Compound & Symmetry & Case & Functional & Remark & Result \\
\hline
Co$_4$AlGe$_3$ & R3, No. 146 & - & DFT (r2SCAN) & - & modulus of rigidity 97 GPa; elastic modulus 246 GPa \\
gadolinium orthoferrite (FeGdO3) & - & T = 600 K & r2SCAN+U & - & κ$_L$ along a 2.8 W/m·K; κ$_L$,b 3.0 W/m·K; κ$_L$,c 3.1 W/m·K \\
MgCoGe & P4/nmm, No. 129 & - & DFT (r2SCAN) & - & root-mean-square displacement of Mg along one axis at 298 K 0.090 Å; root-mean-square displacement of Co along one axis at 298 K 0.072 Å; root-mean-square displacement of Ge along one axis at 298 K 0.075 Å \\
Cs2Al2Sb2O7 & P-3m1 & at 600 K & DFT (r2SCAN) & - & grain-interior phonon thermal conductivity parallel to a at 100 nm grain size 1.5 W/m·K; b-axis κ$_{ph}$ within one 100 nm crystallite 1.5 W/m·K; c-axis κ$_{ph}$ within one 100 nm crystallite 0.60 W/m·K \\
orthorhombic RuB$_2$ & - & - & hybrid DFT (HSE06) & - & lowest zone-centre optic mode frequency (negative when imaginary) 151.0 cm^-1 \\
wurtzite-derived orthorhombic ZnSnN$_2$ & Pna2$_1$, No. 33 & - & DFT (r2SCAN) & - & Bader volume averaged over Zn sites 11.1 Å3; Bader volume averaged over Sn sites 13.9 Å3; Bader volume averaged over N sites 14.5 Å3 \\
Al$_2$SnTe(110) slab & I-42d, No. 122 & Al$_2$SnTe termination above Al$_2$SnTe, from the bulk band edges & r2SCAN+rVV10 & - & E$_{vac}$ − E$_{VBM}$ 4.90 eV \\
NiAuSn & Pnma & 119Sn Mössbauer spectrum & DFT (r2SCAN) & - & Sn isomer shift δ (vs. CaSnO$_3$ or SnO$_2$) 1.77 mm/s; ΔE$_Q$(Sn) 1.61 mm/s; principal EFG component V$_{zz}$ at the Sn site -17.1 ×10²¹ V/m²; Sn quadrupolar asymmetry parameter η$_Q$ 0.92 \\
Sc4NiZn2Ga & R-3m & - & DFT (r2SCAN) & - & reflectivity at 450 nm 45 %; reflectivity at 550 nm 45 %; reflectivity at 633 nm 46 %; reflectivity at 650 nm 46 % \\
K$_2$UTiO$_6$ & Fm-3m, No. 225 & - & DFT (r2SCAN) & - & principal EFG component V$_{zz}$ at the K site 0.00 ×10²¹ V/m²; principal EFG component V$_{zz}$ at the U site 0.00 ×10²¹ V/m²; principal EFG component V$_{zz}$ at the Ti site 0.00 ×10²¹ V/m²; principal EFG component V$_{zz}$ at the O site 2.84 ×10²¹ V/m²; O quadrupolar asymmetry parameter η$_Q$ 0.00; O quadrupolar coupling magnitude 1.76 MHz \\
B2 YIn(111) slab & - & Y termination above In and, on the other side, In termination above Y & DFT (r2SCAN) & - & average surface energy 1.10 J/m²; average isotropic surface stress (positive = tensile) 1.1 N/m \\
Y$_2$GaAl & Fm-3m, No. 225 & - & MS-B86bl & - & calculated band gap 0.00 eV \\
Sm3Ni6Sb5 & Pmmn & - & r2SCAN+rVV10 & - & density ρ 8.91 g/cm³; decomposition energy (negative if stable) -1 meV/atom; electronic density of states at the Fermi level N(E$_F$) 0.51 per eV per atom \\
double perovskite MgLa$_2$GeO$_6$ & - & point defect Ni$_\text{Ge}$, 1-in-4 replacement & PBEsol+DMFT & - & largest screened d-shell local moment in the paramagnetic phase 0.000 μ_B; largest instantaneous d-shell moment m$_{inst}$ 1.169 μ_B \\
Zn$_{0.375}$Cd$_{0.625}$Te & P6$_3$mc, No. 186 & statistically disordered mixed crystal & r2SCAN+rVV10 & - & average nearest-neighbor distance d(Zn–Te) 2.66 Å; average nearest-neighbor distance d(Cd–Te) 2.81 Å \\
Nb$_5$Zn & Cmmm, No. 65 & - & hybrid DFT (HSE06) & - & D(E) averaged from about 0.2 eV below to about 0.2 eV above E$_F$ 0.835 states/eV per atom \\
C$_2$H$_2$K$_2$N$_8$O$_5$ & Pnna, No. 52 & - & r2SCAN+rVV10 & - & density ρ 2.19 g/cm³ \\
Ag$_2$LiGaF$_6$ & Fm-3m, No. 225 & - & SevenNet-0 (machine-learned potential) & without LO-TO splitting & highest Γ-point phonon frequency 539 cm^-1 \\
InGaSSe & Pmn2$_1$, No. 31 & (001)-plane biaxial strain: -2% & GW (G0W0 from PBEsol) & - & calculated direct band gap 2.417 eV \\
NbO(PO$_4$) & Pna2$_1$, No. 33 & - & DFT (r2SCAN) & - & electron Fröhlich coupling constant 3.84; electron-polaron binding energy E$_b$ 359 meV; effective LO phonon energy ħω_LO 87 meV \\
D022 TiAl3 & I4/mmm & at 300 K & DFT (r2SCAN) & - & 3rd-order/2nd-order force ratio in percent for thermal displacements with classical statistics 13; 100 × τ$_{4ph}$⁻¹/τ$_{total}$⁻¹ for heat-carrying modes 18; coherence contribution to lattice thermal conductivity in percent 1 \\
InPS$_4$ & I-4, No. 82 & - & r2SCAN with spin–orbit coupling & - & SOC-induced valence-band spin splitting 0.00 meV; SOC-induced conduction-band spin splitting 0.00 meV \\
Nb$_2$NiRh & I4/mmm, No. 139 & - & DFT (r2SCAN) & - & unscreened Drude plasma frequency ħω_p 6.41 eV; lowest principal unscreened plasma frequency 6.32 eV; lowest plasmon energy 13.79 eV; quasi-static Q$_{LSPR}$ (−ε$_1$/ε$_2$) at 633 nm 0.42; α$_s$ (opaque sample) 32 %; luminous transmittance of a 10 nm thick film 16 % \\
AlN(000-1)–LaIr$_5$ interface & - & - & r2SCAN with HSE06 band edges & this method failed its lab check & n-type Schottky barrier height 2.87 eV; p-type Schottky barrier height 2.74 eV \\